orthorhombic AgScGeS3 (space group Cmcm) by r2SCAN → distance to the next valence band 0.24 eV
YMg6Ni6 (space group Immm) by r2SCAN → colour CIELAB (L*) 80, colour CIELAB (a*) 6, colour CIELAB (b*) 7, colour CIELAB (C*) 10
Cs3As2F9 (space group P-3m1) by HSE06 → calculated band gap 4.80 eV
tetragonal Nb4CrFeB4 (space group P4/m) by SCAN+rVV10 → net moment 0.18 μB per atom
Fm-3m Au(110) on I-42d AgInS2(110) by r²SCAN+rVV10 (remark: this method failed a lab check: work of separation) → work of separation 1.20 J/m²
TiPd2 (space group I4/mmm), +3% uniaxial strain along [100], other dimensions held by LDA → density of states within about 0.2 eV of the Fermi level 0.674 states/eV per atom, mean Fermi velocity 3.268 10⁵ m/s, energy relative to the unstrained cell 6.509 meV/atom, uniaxial stress, positive in tension 5.073 GPa
trigonal TlPa3O8 (space group P-3m1) by r²SCAN+rVV10 → density 9.47 g/cm³, energy above competing phases 57 meV/atom, cohesive energy 7.26 eV/atom
orthorhombic Yb3O4Br (space group Cmcm) by r2SCAN → mean Bader basin volume (Yb) 13.1 Å³, mean Bader basin volume (O) 14.7 Å³, mean Bader basin volume (Br) 32.8 Å³
rhombohedral K3TaTeSe3 (space group R3m) by r²SCAN+rVV10 shifted to the HSE06 gap → calculated onset above band gap 0.00 eV, onset of direct absorption at 10 per μm 2.94 eV, direct absorption at 589 nm 0.00 per μm, efficiency of an ideal solar cell 0.5 μm thick by direct absorption 8.1 %
rhombohedral TlNi(CO3)2 (space group R-3) by HSE06 → calculated least direct gap 1.11 eV, calculated band gap with spin-orbit coupling 0.88 eV
NaCaCeCl6 (space group P-31c) by r²SCAN+U → magnetisation 0.044 T
monoclinic NaRuCl5 (space group C2/c) by r²SCAN+rVV10 → electron mass (at 5° from the normal to the bc plane) 26 m_e, electron mass (at 5° from c) 49 m_e
monoclinic Mg4PdAg5 (space group C2/m) by r2SCAN → reflectance (450 nm) 64 %, reflectance (550 nm) 69 %, reflectance (633 nm) 86 %, reflectance (650 nm) 88 %
orthorhombic YIr2Al4 (space group Pnma) by r2SCAN → interband ε2 (3 eV) 11, interband ε2 (5 eV) 6.7
hexagonal trisodium bismuthide (space group P63/mmc) by r²SCAN+rVV10 → electron density of states mass 0.049 m_e, effective density of conduction states at 300 K 2.7e+17 per cm³, distance to the next conduction band 1.61 eV, hole mass 1.3 m_e, hole density of states mass 2.6 m_e, effective density of valence states at 300 K 1e+20 per cm³
Fe3Al (space group Pm-3n) by r2SCAN → mean Bader charge (Fe) -0.45 e, mean Bader charge (Al) 1.34 e